Calculated properties

GeSi7 (space group Cm), -2.4% biaxial strain in the (001) plane | PBEsol+SOC | lowest optical phonon at the zone centre (negative if imaginary) 78.67 cm⁻¹
In4Al2AsPSb4 (space group C2), at 1 GPa | SevenNet-l3i5 (machine-learned potential) | lowest optical phonon at the zone centre (negative if imaginary) 34.63 cm⁻¹
NaCl-type InAs, ε_[110] = -4.5%, uniaxial | PET-MAD-S 1.6 (machine-learned potential) | lowest optical phonon at the zone centre (negative if imaginary) 101.5 cm⁻¹
CsTlIn2Cl4 (space group P2/m) | SevenNet-0 (machine-learned potential) | lowest optical phonon at the zone centre (negative if imaginary) -39.76 cm⁻¹
barium strontium ruthenium oxide Ba2SrRuO6 (space group I4/m, #87) | SevenNet-l3i5 (machine-learned potential) (remark: not the ground state) | lowest optical phonon at the zone centre (negative if imaginary) 23.65 cm⁻¹
Mg5S4Te (space group I-4m2), +0.75% biaxial strain in the (001) plane | r²SCAN | lowest optical phonon at the zone centre (negative if imaginary) 55.38 cm⁻¹
magnesium cadmium zinc sulfide Mg2CdZnS4 (space group R3m, #160) | r²SCAN | lowest optical phonon at the zone centre (negative if imaginary) 69.48 cm⁻¹
orthorhombic FeSe2 | WC | lowest optical phonon at the zone centre (negative if imaginary) 144.9 cm⁻¹
AlB2-type NbB2 (space group P6/mmm, #191) | PBEsol | lowest optical phonon at the zone centre (negative if imaginary) 437.9 cm⁻¹
L12 PtNi3 (space group Pm-3m) | EAM (force field) | lowest optical phonon at the zone centre (negative if imaginary) 153.7 cm⁻¹
scandium indium gallium nitride Sc4InGaN6 (space group P2/m, #10) | PBEsol | lowest optical phonon at the zone centre (negative if imaginary) 98.28 cm⁻¹
ZrCdCu (space group P-6m2) | PBEsol | lowest optical phonon at the zone centre (negative if imaginary) 74.93 cm⁻¹ | resistivity from phonons at 300 K (in the basal plane) 106.1 μΩ cm | electron-phonon coupling constant λ 0.609 | electrons' mean free path at 300 K 3.572 nm